Crystal	Symmetry	Case	Functional	Remark	Result
Hf2N	P-3m1	-	PBEsol with spin–orbit coupling	-	electron–phonon mass-enhancement parameter λ 0.62; percentage of the electron-phonon coupling constant λ from the three lowest branches 56 %; superconducting transition temperature 3.2 K; anisotropic T_c 4.0 K; T_c^McMillan 3.7 K; superconducting transition temperature from the Allen–Dynes formula 3.8 K
VNbO5	Pnma	-	r²SCAN	-	modulus of volume elasticity 115 GPa
W4V2C3N3	P3m1	-	GGA-PBEsol	-	C33 853.1 GPa; C44 231.1 GPa; Poisson's ratio (Hill) 0.227; longitudinal sound velocity v_l (polycrystalline) 7.370 km/s; isotropic aggregate V_S 4.378 km/s; Debye characteristic temperature from elastic data 676.4 K
AgGa5Se4S4	P-42m	electrons	HSE06 with spin–orbit coupling	-	(PF/τ)_max (300 K) 4.2 ×10¹⁰ W/(m K² s); (PF/τ)_max (600 K) 15 ×10¹⁰ W/(m K² s); (PF/τ)_max (900 K) 29 ×10¹⁰ W/(m K² s)
SrSiO3	Pm-3m	hole transport	r²SCAN with spin–orbit coupling	-	Seebeck coefficient at 600 K and a carrier concentration of 1e+18 cm⁻³ 782 μV K⁻¹; Seebeck coefficient at 600 K and a carrier concentration of 1e+19 cm⁻³ 584 μV K⁻¹; Seebeck coefficient at 600 K and a carrier concentration of 1e+20 cm⁻³ 387 μV K⁻¹; Seebeck coefficient at 600 K and a carrier concentration of 1e+21 cm⁻³ 197 μV K⁻¹
ordered InAs0.75P0.25	P-43m	hole transport	HSE06 with spin–orbit coupling	-	(PF/τ)_max (300 K) 7.6 ×10¹⁰ W/(m K² s); (PF/τ)_max (600 K) 28 ×10¹⁰ W/(m K² s); (PF/τ)_max (900 K) 57 ×10¹⁰ W/(m K² s)
PtZnTeO6	P-31c	free carriers (electrons)	HSE06 with spin–orbit coupling	-	Seebeck coefficient at 900 K and a carrier concentration of 1e+18 cm⁻³ -533 μV K⁻¹; Seebeck coefficient at 900 K and a carrier concentration of 1e+19 cm⁻³ -337 μV K⁻¹; Seebeck coefficient at 900 K and a carrier concentration of 1e+20 cm⁻³ -169 μV K⁻¹; Seebeck coefficient at 900 K and a carrier concentration of 1e+21 cm⁻³ -93 μV K⁻¹
Pb2Ge2STe3	R3m	under biaxial strain of +3.6% in the (0001) plane, other dimensions fixed	PET-OMat-S (machine-learned potential)	-	lowest zone-centre optic mode frequency (negative when imaginary) 10.88 cm⁻¹
Zr2TeS3	C2/m	holes	HSE06 with spin–orbit coupling	-	Seebeck coefficient at 600 K and a carrier concentration of 1e+18 cm⁻³ 254 μV K⁻¹; Seebeck coefficient at 600 K and a carrier concentration of 1e+19 cm⁻³ 310 μV K⁻¹; Seebeck coefficient at 600 K and a carrier concentration of 1e+20 cm⁻³ 141 μV K⁻¹
MgCaGe	P-62m	free carriers (electrons)	r²SCAN with spin–orbit coupling	The undoped crystal's own electrons and holes change the coefficient by 10 μV/K or more up to 10¹⁸ per cm³ at 300 K, up to 10¹⁹ at 600 K and up to 10¹⁹ at 900 K, and the second set's often at heavier doping and lower temperature too. Those values hang on the gap, and on giving electrons and holes the same relaxation time. r2SCAN usually makes a gap too narrow. HSE06 gives these bands a gap of 0.24 eV	(PF/τ)_max (300 K) 27 ×10¹⁰ W/(m K² s); (PF/τ)_max (600 K) 60 ×10¹⁰ W/(m K² s); (PF/τ)_max (900 K) 84 ×10¹⁰ W/(m K² s)
Pb2ZrTiO6	I4mm	neutral O vacancy, site 8c at 0.24 0.24 0.68, O-rich	r²SCAN	-	defect formation energy (no ionic relaxation) 5.59 eV; total moment difference (final − initial) 0.0 μ_B
IrRhCaAs2	I-4m2	-	r²SCAN	-	worst-axis ρ_0λ 17.9 ×10⁻¹⁶ Ω m²
AlAu2Ag2	Cmc21	-	r²SCAN	-	number of electrons in occupied 4d states per Ag atom 9.8; barycentre of the filled part of the Ag 4d band referenced to the Fermi energy -4.92 eV; number of electrons in occupied 5d states per Au atom 9.7; barycentre of the filled part of the Au 5d band referenced to the Fermi energy -4.90 eV; number of electrons in occupied 3p states per Al atom 2.5; barycentre of the filled part of the Al 3p band referenced to the Fermi energy -4.05 eV
AgInO(AsO4)	P-1	-	r²SCAN	-	maximum local magnetic moment 0.52 μ_B; lowest energy among non-FM spin configurations, referenced to FM -23 meV per magnetic atom
CaGa2SiO6	C2/c	-	r²SCAN shifted to the HSE06 gap	-	photon energy at which the direct absorption coefficient reaches 1 μm⁻¹ 5.24 eV; calculated energy difference ΔE (absorption onset minus band gap) 0.28 eV; photon energy at which the direct absorption coefficient reaches 10 μm⁻¹ 6.34 eV; coefficient of direct absorption for 589 nm light 0.00 per μm; limiting efficiency of a 0.5-micrometre-thick solar cell based on the direct absorption spectrum 0.0 %
Ta3WP6O24	R3	-	r²SCAN+U	-	elastic stiffness C11 130 GPa; elastic stiffness C12 31.3 GPa; elastic stiffness C13 48.5 GPa; elastic stiffness C33 71.9 GPa; elastic stiffness C44 57.2 GPa; elastic stiffness C14 -15.1 GPa
AgYO2	P63/mmc	-	r²SCAN	-	per-axis u_rms of O at T = 0 K 5.5 pm; per-axis u_rms of O at T = 300 K 8.8 pm; per-axis u_rms of Y at T = 0 K 3.7 pm; per-axis u_rms of Y at T = 300 K 8.4 pm; per-axis u_rms of Ag at T = 0 K 4.8 pm; per-axis u_rms of Ag at T = 300 K 13.6 pm
BiBa4AsCl2	P2/m	-	r²SCAN+rVV10	-	shortest Ba–As distance 3.26 Å; shortest Ba–Cl distance 3.34 Å; shortest Ba–Bi distance 3.38 Å
Zn3Au8Cu2	Cmmm	-	r²SCAN	-	C_abs/V of a small sphere in water (400–700 nm) 22 μm²/μm³; C_abs/V of a small sphere in water (700–1350 nm) 2.0 μm²/μm³
CdZnC2N4	R-3m	(1,1) superlattice	LDA	-	average volume per atom 11.4 Å3/atom
BaSrSb2	P-62m	-	r²SCAN+rVV10	-	calculated smallest direct gap 0.85 eV; calculated band gap with SOC 0.17 eV
BaSrS2O6	C2/c	-	r²SCAN	-	number of electrons in occupied 5p states per Ba atom 6.0; Ba 5p-band center vs. VBM (occupied states) -11.43 eV; number of electrons in occupied 3p states per S atom 2.1; S 3p-band center vs. VBM (occupied states) -5.37 eV; number of electrons in occupied 2p states per O atom 5.0; O 2p-band center vs. VBM (occupied states) -3.53 eV
Cs2Ni3Se4	Fmmm	electrons	r²SCAN with spin–orbit coupling	The undoped crystal's own electrons and holes change the coefficient by 10 μV/K or more up to 10¹⁸ per cm³ at 600 K and up to 10¹⁹ at 900 K, and the second set's often at heavier doping and lower temperature too. Those values hang on the gap, and on giving electrons and holes the same relaxation time. r2SCAN usually makes a gap too narrow. HSE06 gives these bands a gap of 1.93 eV	Seebeck coefficient at 900 K and a carrier concentration of 1e+18 cm⁻³ -248 μV K⁻¹; Seebeck coefficient at 900 K and a carrier concentration of 1e+19 cm⁻³ -458 μV K⁻¹; Seebeck coefficient at 900 K and a carrier concentration of 1e+20 cm⁻³ -375 μV K⁻¹; Seebeck coefficient at 900 K and a carrier concentration of 1e+21 cm⁻³ -177 μV K⁻¹
IrTl2Na2O6	C2/m	-	r²SCAN	-	worst-axis ρ_0λ 621 ×10⁻¹⁶ Ω m²; spin polarization of the current -100 %